1. monoclinic Dy2AlVO6 (space group P2_1/c): r2SCAN+U (remark: 4f moments left out; the magnetic order is undecided) largest local moment 1.49 μ_B, μ_0M_s 0.00 T, energy of the lowest non-ferromagnetic order relative to the ferromagnetic state 0.0 meV per magnetic atom
2. orthorhombic ClF5 (space group Pnma): DFT-r2SCAN magnetization M 0.00 μB per atom
3. V7Ga (space group I4/mmm): DFT-r2SCAN real part of the dielectric constant at a wavelength of 633 nm -0.10, Im(ε) at 633 nm 23
4. InCr2V2Te8 (space group Imm2): r2SCAN+rVV10 principal EFG component Vzz at the In site -0.91 ×10²¹ V/m², electric field gradient asymmetry η at the indium nucleus 0.05, magnitude of the In quadrupole coupling constant 16.9 MHz, highest-frequency In NQR line 2.82 MHz, principal EFG component Vzz at the Cr site 1.19 ×10²¹ V/m², electric field gradient asymmetry η at the chromium nucleus 0.40